Computed values

Co3 In1 N1 (space group Pm-3m, No. 221) was studied in DFT-r2SCAN, where its Raman efficiency (strongest line) equals 0 ×10⁻⁹ per cm per sr and its Raman scattering efficiency integrated over the whole spectrum equals 0 ×10⁻⁹ per cm per sr.